First-principles data

compound; space group; theory; remark; result
rhombohedral CoAl₂TiO₆; R3; r²SCAN+U; -; net moment per formula unit 0.00 μB
monoclinic BaP₂; P2₁/c; r²SCAN+rVV10; -; net moment per formula unit 0.00 μB
orthorhombic TbMnO₃ (terbium manganite); Pnma; PBE+U; 4f moments left out; total magnetic moment 4.0 μB/formula unit
orthorhombic CoUO₄; Imma; r²SCAN+U; the magnetic order is undecided; total spin moment 3.0 μB per formula unit